Computed values

We ran HSE06 hybrid DFT on Pm6UO12 (space group R-3, no. 148) (remark: 4f levels left out) and found that its calculated band gap is 3.58 eV.
We ran r2SCAN+U on MgFe3O(PO4)3 (space group P21/m, no. 11) and found that its atomic volume is 11.6 Å3/atom.
We ran r2SCAN meta-GGA on LaRu2As2 (space group I4/mmm, no. 139) and found that its superconducting energy gap is 1.1 meV, its relative variation of the superconducting energy gap Δ is 80 %, its London penetration length is 73 nm, its coherence length in the superconducting state is 40 nm, its electronic heat capacity coefficient renormalised by electron-phonon coupling is 13 mJ/(K² mol of formula units) and its D(E_F) including both spins is 0.47 per eV per atom.
When La3Ni6Zn5 (space group Immm, no. 71) is calculated with r2SCAN meta-GGA, the C44 is 35.0 GPa, the C55 is 58.3 GPa and the C66 is 5.9 GPa.
We ran r2SCAN+rVV10 with HSE06 band edges on an Er-for-Sb substitution (Er_Sb) in SbAs3Se6 (space group P21/m, no. 11) (remark: 4f levels left out) and found that its (2+/0) charge transition level above the VBM is 0.11 eV and its (2+/0) charge transition level below the CBM is 0.83 eV.
When CsSrP (space group R-3m, no. 166) is calculated with PET-OMat-S (machine-learned potential), the minimum optical phonon frequency ω_min at the Γ point (imaginary modes negative) is -50.88 cm-1.
We ran r2SCAN meta-GGA on Sr6In3Al (space group P21/m, no. 11) and found that its strontium 4d density of states at the Fermi energy per eV per strontium atom is 0.24, its indium 5s density of states at the Fermi energy per eV per indium atom is 0.014, its indium 5p density of states at the Fermi energy per eV per indium atom is 0.23 and its aluminum 3p density of states at the Fermi energy per eV per aluminum atom is 0.64.
We ran SevenNet-l3i5 (machine-learned potential) on D1a WNi4 and found that its heat of formation is -0.14 eV per atom.
When SnTa2O6 (space group P-31m, no. 162) is calculated with HSE06 with spin-orbit coupling where it matters, at 300 K, the density of states effective mass of holes calculated with the HSE06 hybrid functional is 0.60 mₑ.
When strontium hexafluoroplumbate(IV) (SrPbF6) (space group R-3, no. 148) is calculated with WC, the conduction-band effective mass is 0.67 mₑ.
We ran r2SCAN meta-GGA on Ta3Mn2Fe (space group P4/mmm, no. 123) and found that its calculated SOC-corrected band gap is 0.00 eV.
We ran r2SCAN meta-GGA on an Ag-for-Pd substitution (Ag_Pd) in RaPdO3 (space group P63mc, no. 186) (substituted fraction x = 1/6) and found that its cell spin magnetic moment is 1 μB and its largest on-site spin moment is 0.338 μB.
We ran r2SCAN shifted to the HSE06 gap on AgInHfS3 (space group Cmcm, no. 63) and found that its calculated absorption onset relative to the band gap is 0.03 eV, its photon energy hν at the 10 per micron onset of direct absorption is 1.48 eV, its direct optical absorption coefficient α at λ = 589 nm is 15 per μm and its maximum theoretical PV efficiency for a 0.5-micrometer-thick absorber (direct absorption only) is 32.6 %.
When Hf4CoAu (space group P4/mmm, no. 123) is calculated with r2SCAN + SOC, the m_L(Co) with spins along the c direction is 0.061 μB and the m_orb(Co) for M ∥ a is 0.066 μB.
When LaY(AsO4)2 (space group I-4, no. 82) is calculated with r2SCAN meta-GGA, the centroid of the La-projected phonon DOS is 146 cm-1, the centroid of the Y-projected phonon DOS is 168 cm-1, the centroid of the As-projected phonon DOS is 331 cm-1 and the centroid of the O-projected phonon DOS is 459 cm-1.
We ran r2SCAN meta-GGA on VCr4Ir5 (space group P4/mmm) and found that its electronic density of states at the Fermi level N(E_F) is 1.13 per eV per atom.